First-principles data

We ran PET-OMat-S (machine-learned potential) on CuPt-ordered In0.5Ga0.5Sb (R3m, rhombohedral) and found that its cell volume V (hexagonal axes, 12 atoms) is 399.8 Å³.
We ran HSE06 on 2H-CuAlO2 (P63/mmc) and found that its unit cell volume is 79.68 Å³ and its number of atoms in the cell is 8.
We ran r2SCAN+rVV10 on K2PbSnCl6 (P4/mmm) and found that its unit cell volume is 342.2 Å³ and its number of atoms in the cell is 10.
When TaNb2N5 (Cmc21) is calculated with r2SCAN, the cell volume is 410.2 Å³ and the number of formula units Z is 4.
We ran r2SCAN on Pt2AgIn (P4/mmm) and found that its volume of the conventional unit cell (Z = 1) is 66.70 Å³.
We ran r2SCAN on Pd5Ni6W4 (Immm, orthorhombic) and found that its cell volume is 397.8 Å³ and its number of atoms in the cell is 30.
When zinc blende beryllium sulfide is calculated with SevenNet-0 (machine-learned potential), the unit-cell volume (Z = 4) is 115.9 Å³.
We ran PBE on ZrTi2Nb (Pmmn) and found that its cell volume is 151.6 Å³ and its number of atoms in the cell is 8.
When SrCuBiSe3 (P21/m) is calculated with r2SCAN+D3(BJ), the unit-cell volume is 311.6 Å³ and the number of formula units Z is 2.
We ran r2SCAN+SOC on MgLaPd2Ge2 (P-3m1) and found that its unit cell volume (Z = 1) is 116.8 Å³.
We ran PBE on PaSr2P2 (R-3m, rhombohedral) and found that its volume of the unit cell (hexagonal axes, 15 atoms) is 468.0 Å³.
When HgCsNO3Cl2 (P6_3/mmc, hexagonal) is calculated with SG4 (remark: doubtful: it relaxed to a cell whose proportions differ from the given one's by over 8%), the unit cell volume is 373.3 Å³ and the number of formula units Z is 2.